Calculated properties

Crystal & Space group & Functional & Result \\
\hline
Hg2CdSeS2 & Imm2 & HSE06 & unit cell volume 323.0 Å³; number of formula units Z 2 \\
Cs2AgYCl6 & Fm-3m & SevenNet-l3i5 (machine-learned potential) & volume of the unit cell (Z = 4) 1282 Å³ \\
YZn2Sn & P4/mmm & r2SCAN & unit cell volume 81.88 Å³; number of formula units Z 1; volume per atom 20.47 Å³ \\
L12 Pd3Pt & Pm-3m & SevenNet-0 (machine-learned potential) & unit cell volume 61.97 Å³; number of formula units Z 1 \\
Zn2V4O9 & P-1 & r2SCAN+U & conventional cell volume (30 atoms) 302.1 Å³ \\
As2TeS2 & C2/c & optB86b-vdW & unit cell volume (20 atoms) 516.8 Å³; volume per atom 25.84 Å³ \\
BaCaPt & Pnma & r2SCAN & cell volume 368.8 Å³; number of atoms in the cell 12; volume per atom 30.73 Å³ \\
RbK2PdF5 & Pnma & r2SCAN+rVV10 & volume of the conventional unit cell 677.9 Å³; number of formula units Z 4 \\
Al3Ga3N4As2 & P3m1 & LDA & unit cell volume 166.5 Å³; number of atoms in the cell 12 \\
CuAgAl2 & P4/mmm & r2SCAN & cell volume 59.20 Å³; number of formula units Z 1 \\
barium titanium sulfide & P4mm & AM05 & volume of the unit cell (5 atoms) 109.1 Å³; volume per atom 21.82 Å³ \\
In3Ga2AlN6 & P3m1 & PET-OMat-S (machine-learned potential) & cell volume V 164.3 Å³; number of formula units Z 1 \\
dititanium nitride & P-31m & LDA & unit-cell volume (9 atoms) 104.6 Å³ \\
MoCr2Rh5 & I4/mmm & r2SCAN & unit cell volume (Z = 2) 220.5 Å³ \\
ScIrRhSi2 & I-4m2 & SevenNet-l3i5 (machine-learned potential) & unit-cell volume 157.8 Å³; number of formula units Z 2 \\
YSc5N6 & C2/m & LDA & volume of the unit cell (24 atoms) 273.4 Å³ \\
Ta3Au & Cmmm & PBEsol & volume of the conventional unit cell 138.7 Å³; number of atoms in the cell 8 \\
coronene (C24H12) & - & r2SCAN+D3(BJ) & cell volume V 680.2 Å³; number of atoms in the cell 72 \\
Ti2MoPtSi4 & Pm & PBEsol & volume of the conventional unit cell (8 atoms) 117.0 Å³ \\
titanium orthosilicate & Imm2 & rigid-ion Morse (force field) & conventional cell volume 498.1 Å³; number of formula units Z 4 \\
KScHf2O6 & P4/mmm & PBE & unit cell volume (10 atoms) 134.6 Å³; volume per atom 13.46 Å³ \\
Cd4Zn3S5Te2 & R3m & PET-MAD-S 1.6 (machine-learned potential) & conventional cell volume (hexagonal axes) 1060 Å³; number of atoms in the cell 42 \\
Al6N5P & P3m1 & PBE & unit cell volume 143.6 Å³; number of atoms in the cell 12 \\
Li3InAl2S6 & I-4 & PET-MAD-S 1.6 (machine-learned potential) & unit-cell volume (Z = 4) 1000 Å³; volume per atom 20.84 Å³ \\
Sc6MnNi & P21/m & r2SCAN & unit cell volume (Z = 2) 339.8 Å³ \\
Ge2As2STe4 & Cm & LDA & volume of the conventional unit cell 472.4 Å³; number of formula units Z 2 \\
CdAsP & Pna21 & r2SCAN & unit-cell volume 303.5 Å³; number of formula units Z 4 \\
germanium disulfide & P42/nmc & r2SCAN+D3(BJ)-ATM & unit cell volume 134.1 Å³; number of atoms in the cell 6 \\
La4GeTe3 & Cmmm & r2SCAN+rVV10 & conventional cell volume 531.5 Å³; number of atoms in the cell 16 \\
Mg3Mn2N4 & P42/n & r2SCAN & cell volume (Z = 4) 376.2 Å³; volume per atom 10.45 Å³ \\
CaPt2GaSi & P4/nmm & PET-MAD-S 1.6 (machine-learned potential) & cell volume (10 atoms) 181.7 Å³; volume per atom 18.17 Å³ \\
MgS & P63mc & PET-OMat-S (machine-learned potential) & unit cell volume 462.0 Å³; number of atoms in the cell 20 \\